PBE run on RuO2 (P42/mnm) finished: unit-cell volume = 64.18 Å³, number of formula units Z = 2
r2SCAN run on RhSbTe (P213) finished: unit cell volume (Z = 4) = 268.2 Å³
r²SCAN+rVV10 run on rhodium zinc antimonide RhZn₃Sb₃ (Pm) finished: unit cell volume (Z = 10) = 1468 Å³
r2SCAN run on francium rubidium lutetium fluoride Fr₂RbLuF₆ (Fm-3m) finished: unit cell volume (40 atoms) = 893.6 Å³